Computed values

| Formula | Symmetry | Method | Volume of the conventional unit cell [Å³] | Number of atoms in the cell |
|---|---|---|---|---|
| intermetallic Ni2AuIn3 | Cmmm, No. 65 | PET-OMat-S (machine-learned potential) | 231.4 | 12 |